Computed values

Compound	Symmetry	Functional	Result
La3ZnSn3	C2/m, monoclinic	r2SCAN	nearest neighbours (Zn–Sn) 2.76 Å; nearest neighbours (Sn–Sn) 3.03 Å; nearest neighbours (La–Sn) 3.25 Å
ZrPd2Ag	Pmmn	r2SCAN	nearest neighbours (Pd–Ag) 2.81 Å; nearest neighbours (Zr–Pd) 2.83 Å
LaAu4Zn6	P-6m2	r2SCAN	nearest neighbours (Au–Zn) 2.58 Å; nearest neighbours (La–Au) 3.29 Å
Ta4NbC4	I4/m, tetragonal	r2SCAN	nearest neighbours (Ta–C) 2.13 Å; nearest neighbours (Nb–C) 2.22 Å